Computed values

Fe2NiPd (C2/m, no. 12) / r2SCAN meta-GGA / cell volume V: 100.2 Å³ / number of formula units Z: 2 / volume per atom: 12.52 Å³
scheelite-type LuVO4 (I41/a, no. 88) / PET-OMat-S (machine-learned potential) / cell volume V: 277.6 Å³ / number of atoms in the cell: 24
LaPdSi2 (Cmcm, no. 63) / r²SCAN+SOC / cell volume V: 315.0 Å³ / number of formula units Z: 4
Mg2Ir5Pt5Zn8 (P4/mmm) / r2SCAN meta-GGA / cell volume V: 280.0 Å³ / number of formula units Z: 1 / volume per atom: 14.00 Å³
CaSnSeTe (Pmm2, no. 25) / DFT (PBEsol) / cell volume V: 116.0 Å³ / number of atoms in the cell: 4 / volume per atom: 29.01 Å³
Tb3Fe4Si4 (Immm, no. 71) / DFT (PBE) / cell volume V (Z = 2): 362.1 Å³
Sc4AsSb2Bi (P2/m) / r2SCAN meta-GGA / cell volume V (Z = 1): 197.4 Å³
GaN (P-6m2, no. 187) / rev-vdW-DF2 / cell volume V: 54.55 Å³ / number of atoms in the cell: 4
KLa2MnS5 (I4/mcm, no. 140) / r2SCAN meta-GGA / cell volume V (36 atoms): 885.6 Å³
CoAlB (Pmmm) / r2SCAN meta-GGA / cell volume V: 115.8 Å³ / number of formula units Z: 4
ordered Al0.5Sc0.5N (C2/m, no. 12) / PET-MAD-S 1.6+D3(BJ) (machine-learned potential) / cell volume V: 155.4 Å³ / number of atoms in the cell: 16
ordered K3AgI0.5Br1.5 (C2, no. 5) / HISS / cell volume V: 975.1 Å³ / number of atoms in the cell: 24 / volume per atom: 40.63 Å³
KS8 (I-4m2, no. 119) / r²SCAN+D4 / cell volume V (Z = 2): 508.7 Å³
LiMg2Pt (Fm-3m) / r2SCAN meta-GGA / cell volume V: 259.8 Å³ / number of formula units Z: 4
Sn2GeCl8 (P21/c) / r²SCAN+rVV10 / cell volume V (Z = 2): 567.7 Å³
Pt2NiSi6 (P-3m1, no. 164) / rSCAN / cell volume V (9 atoms): 135.6 Å³
TaW5Rh2 (P-4m2) / rVV10 / cell volume V (8 atoms): 130.2 Å³ / volume per atom: 16.27 Å³
β′-ZnAg (Pm-3m) / DFT (PBEsol) / cell volume V (Z = 1): 30.37 Å³ / volume per atom: 15.18 Å³
Ba2SrY2Cu2PtO10 (C2/m, no. 12) / r²SCAN+U / cell volume V (Z = 2): 504.7 Å³ / volume per atom: 14.02 Å³
BaAs2 (C2/c) / MS1 (remark: doubtful) / cell volume V (12 atoms): 345.5 Å³
Tl7Fe2O2Cl8 (I4/mmm) / r2SCAN meta-GGA / cell volume V (38 atoms): 954.9 Å³ / volume per atom: 25.13 Å³
ZrTiGe (P4/nmm, no. 129) / r2SCAN meta-GGA / cell volume V: 109.4 Å³ / number of formula units Z: 2
C (Fd-3m, no. 227) / CHGNet 0.3.0 (machine-learned potential) / cell volume V: 45.60 Å³ / number of atoms in the cell: 8
K3Mg2BiO6 (C2/m, no. 12) / HSE06 hybrid DFT / cell volume V (24 atoms): 326.8 Å³
Co2PdPtNi5 (Cm, no. 8) / EAM (force field) / cell volume V: 210.5 Å³ / number of atoms in the cell: 18 / volume per atom: 11.70 Å³
Sr2Ca (R-3m) / HISS / cell volume V (hexagonal axes): 485.7 Å³ / number of formula units Z: 3 / volume per atom: 53.96 Å³
YCoGa (P-62m) / DFT (PBEsol) / cell volume V: 151.9 Å³ / number of atoms in the cell: 9 / volume per atom: 16.88 Å³
K4ZnSb2 (R-3m) / HSE06 hybrid DFT / cell volume V (hexagonal axes, 21 atoms): 914.3 Å³ / volume per atom: 43.54 Å³
NiRh5S8 (F-43m, no. 216) / r2SCAN meta-GGA / cell volume V (Z = 4): 924.0 Å³
AcPtSb (F-43m, no. 216) / r2SCAN meta-GGA / cell volume V: 348.0 Å³ / number of atoms in the cell: 12 / volume per atom: 29.00 Å³
PbYCl5 (C2, no. 5) / r²SCAN+rVV10 / cell volume V: 697.8 Å³ / number of atoms in the cell: 28 / volume per atom: 24.92 Å³
Ag2BeSiTe4 (I-4, no. 82) / HSE06 hybrid DFT / cell volume V (16 atoms): 449.0 Å³